Calculated properties

## rhombohedral Eu2PBr (R-3m), uniaxial strain ∥ [11-20]: +2%
BEEF-vdW results
mean Fermi speed: 0.459 10⁵ m/s
near-EF spin polarization: 98.66 %
highest spin magnetic moment among all atomic sites: 6.620 μ_B

## RuIr (P-3m1), -1% biaxial strain in the (0001) plane
rev-vdW-DF2 results
mean Fermi speed: 5.206 10⁵ m/s

## cubic Li3Mg (Pm-3m), cell parameters taken from MgGa3
DFT (r2SCAN) results
remark: doubtful
mean Fermi speed: 8.190 10⁵ m/s